First-principles data

NiRuMo₂Si₂ (space group No. 216) / r2SCAN meta-GGA / conventional cell volume 1470 Å³ / number of atoms in the cell 96
ZnMg₃Cd₂S₆ (space group No. 8) / r2SCAN meta-GGA / conventional cell volume (Z = 2) 552.5 Å³ / volume per atom 23.02 Å³
Al₃MgBa (space group No. 22) / r2SCAN+D3(BJ)-ATM / conventional cell volume (20 atoms) 497.1 Å³
rhombohedral Bi₂Te₃ (space group No. 166) / DFT (PBE) / conventional cell volume (hexagonal axes, 15 atoms) 553.6 Å³
Ag₅RuY₆ (space group No. 65) / r2SCAN meta-GGA / conventional cell volume 553.7 Å³ / number of formula units Z 2 / volume per atom 23.07 Å³
ZnAuNiSr (space group No. 160) / HSE06 hybrid DFT / conventional cell volume (hexagonal axes, 12 atoms) 262.7 Å³ / volume per atom 21.89 Å³
TlAsF₆ (space group No. 166) / r2SCAN meta-GGA / conventional cell volume (hexagonal axes, 24 atoms) 373.2 Å³ / volume per atom 15.55 Å³
SnNi₆TeSe (space group No. 107) / DFT (PBEsol) / conventional cell volume (18 atoms) 253.4 Å³